Calculated properties

Calculations on MoTi5Sc2N8 (space group C2/m, No. 12) with r2SCAN yield a ρ_calc of 5.61 g/cm3, an E_coh of 6.51 eV atom⁻¹ and an electronic DOS g(EF) of 0.391 per eV per atom.

With PBEsol+DMFT at 600 K, we obtain for MnPb2O4 (space group P-421c, No. 114) a proportion of states on the magnetic ions at that gap's poorer edge of 39 %.